Simulation summary

InTi$_4$MgN$_2$ (P$\bar{6}$m2), O$_\text{N}$ defect, 1 out of 8 by r²SCAN -> lattice parameter along the a axis 3.061 angstrom, cell parameter along the c axis 14.25 angstrom, avg. dopant–NN distance (6 neighbors) 2.119 angstrom, per-atom volume change ΔV/V$_0$ -0.370 %